Ru$_2$RhAl$_3$ in Cmmm, #65 by HISS => volume of the unit cell (12 atoms) 155.5 Å³